Computed values

Within PET-OMAD-S (machine-learned potential), CuGaSeTe in I212121 is found to have a mean atomic volume of 24.1 Å3/atom.

Mo1 Sb1 Sn1 in Fddd was studied in DFT (r2SCAN), where its mean atomic volume equals 21.2 Å3/atom.

C1 Si4 Sn1 in Imm2 (pressurized to 4 GPa) was studied in HISS, where its mean atomic volume equals 17.6 Å3/atom.

Within DFT (r2SCAN), Be3 H9 La1 in C2221 is found to have a mean atomic volume of 10.6 Å3/atom.